[DFT (r2SCAN)] YNi4Sb2 (P42/mnm): ħω_p = 2.85 eV, root-mean-square Fermi velocity = 2.72 ×10⁵ m/s, ρ0λ product = 18.5 ×10⁻¹⁶ Ω m², ωp,min = 2.41 eV, largest intraband plasma frequency = 3.57 eV, ρλ product along the best axis = 12.7 ×10⁻¹⁶ Ω m²
[DFT (r2SCAN)] Cu3HfS4 (Amm2): ħω_p = 2.54 eV, root-mean-square Fermi velocity = 2.97 ×10⁵ m/s, ρ0λ product = 23.5 ×10⁻¹⁶ Ω m², ωp,min = 2.33 eV, largest intraband plasma frequency = 2.91 eV, ρλ product along the best axis = 17.9 ×10⁻¹⁶ Ω m²
[DFT (r2SCAN)] PS3Y4 (Cmmm, orthorhombic): ħω_p = 5.12 eV, root-mean-square Fermi velocity = 7.70 ×10⁵ m/s, ρ0λ product = 15.3 ×10⁻¹⁶ Ω m², ωp,min = 4.73 eV, largest intraband plasma frequency = 5.47 eV, ρλ product along the best axis = 13.8 ×10⁻¹⁶ Ω m²
[DFT (r2SCAN)] BaCuIrRh (R3m, rhombohedral): ħω_p = 4.00 eV, root-mean-square Fermi velocity = 4.73 ×10⁵ m/s, ρ0λ product = 17.6 ×10⁻¹⁶ Ω m², ωp,min = 1.49 eV, largest intraband plasma frequency = 4.78 eV, ρλ product along the best axis = 12.2 ×10⁻¹⁶ Ω m²
[DFT (r2SCAN)] Al4Co2Ir (R-3m, rhombohedral): ħω_p = 3.39 eV, root-mean-square Fermi velocity = 3.16 ×10⁵ m/s, ρ0λ product = 15.9 ×10⁻¹⁶ Ω m², ωp,min = 2.43 eV, largest intraband plasma frequency = 3.79 eV, ρλ product along the best axis = 13.1 ×10⁻¹⁶ Ω m²
[DFT (r2SCAN)] Ba2CrH6 (Fm-3m): ħω_p = 2.32 eV, root-mean-square Fermi velocity = 3.15 ×10⁵ m/s, ρ0λ product = 30.6 ×10⁻¹⁶ Ω m², current spin polarisation P = -1 %
[DFT (r2SCAN)] Ca10Pt7Si3 (P63/mcm, hexagonal): ħω_p = 1.11 eV, root-mean-square Fermi velocity = 2.41 ×10⁵ m/s, ρ0λ product = 102 ×10⁻¹⁶ Ω m², ωp,min = 0.98 eV, largest intraband plasma frequency = 1.34 eV, ρλ product along the best axis = 72.8 ×10⁻¹⁶ Ω m²
[DFT (r2SCAN)] GeLa2Ru2 (C2/c, monoclinic): ħω_p = 1.48 eV, root-mean-square Fermi velocity = 2.36 ×10⁵ m/s, ρ0λ product = 60.2 ×10⁻¹⁶ Ω m², ωp,min = 1.42 eV, largest intraband plasma frequency = 1.55 eV, ρλ product along the best axis = 53.3 ×10⁻¹⁶ Ω m²
[DFT (r2SCAN)] V8Cr2Ir (C2/m): ħω_p = 4.41 eV, root-mean-square Fermi velocity = 3.34 ×10⁵ m/s, ρ0λ product = 9.49 ×10⁻¹⁶ Ω m², ωp,min = 4.06 eV, largest intraband plasma frequency = 4.78 eV, ρλ product along the best axis = 8.23 ×10⁻¹⁶ Ω m²
[DFT (r2SCAN)] AgO4Sr3 (P4/mmm, tetragonal): ħω_p = 2.05 eV, root-mean-square Fermi velocity = 5.01 ×10⁵ m/s, ρ0λ product = 59.9 ×10⁻¹⁶ Ω m², ωp,min = 0.05 eV, largest intraband plasma frequency = 2.51 eV, ρλ product along the best axis = 40.0 ×10⁻¹⁶ Ω m²
[DFT (r2SCAN)] Ga12Mg3Pd (P4/mmm, tetragonal): ħω_p = 7.85 eV, root-mean-square Fermi velocity = 10.8 ×10⁵ m/s, ρ0λ product = 9.06 ×10⁻¹⁶ Ω m², ωp,min = 7.11 eV, largest intraband plasma frequency = 8.20 eV, ρλ product along the best axis = 8.46 ×10⁻¹⁶ Ω m²
[DFT (r2SCAN)] HfRu2Sc (P4/mmm, tetragonal): ħω_p = 6.30 eV, root-mean-square Fermi velocity = 8.02 ×10⁵ m/s, ρ0λ product = 10.3 ×10⁻¹⁶ Ω m², ωp,min = 6.17 eV, largest intraband plasma frequency = 6.55 eV, ρλ product along the best axis = 9.32 ×10⁻¹⁶ Ω m²
[DFT (r2SCAN)] La2ScZn3 (P63/mmc): ħω_p = 2.99 eV, root-mean-square Fermi velocity = 2.92 ×10⁵ m/s, ρ0λ product = 17.6 ×10⁻¹⁶ Ω m², ωp,min = 2.44 eV, largest intraband plasma frequency = 3.24 eV, ρλ product along the best axis = 15.9 ×10⁻¹⁶ Ω m²
[DFT (r2SCAN)] B3ScTi (Cmcm, orthorhombic): ħω_p = 4.24 eV, root-mean-square Fermi velocity = 4.53 ×10⁵ m/s, ρ0λ product = 13.0 ×10⁻¹⁶ Ω m², ωp,min = 2.65 eV, largest intraband plasma frequency = 5.52 eV, ρλ product along the best axis = 7.60 ×10⁻¹⁶ Ω m²
[DFT (r2SCAN)] Al3Ta2Ti3 (Immm, orthorhombic): ħω_p = 2.77 eV, root-mean-square Fermi velocity = 2.68 ×10⁵ m/s, ρ0λ product = 18.8 ×10⁻¹⁶ Ω m², ωp,min = 2.29 eV, largest intraband plasma frequency = 3.47 eV, ρλ product along the best axis = 12.4 ×10⁻¹⁶ Ω m²
[DFT (r2SCAN)] Nb2SnTi (P4/mmm, tetragonal): ħω_p = 4.08 eV, root-mean-square Fermi velocity = 4.15 ×10⁵ m/s, ρ0λ product = 13.0 ×10⁻¹⁶ Ω m², ωp,min = 3.91 eV, largest intraband plasma frequency = 4.16 eV, ρλ product along the best axis = 12.9 ×10⁻¹⁶ Ω m²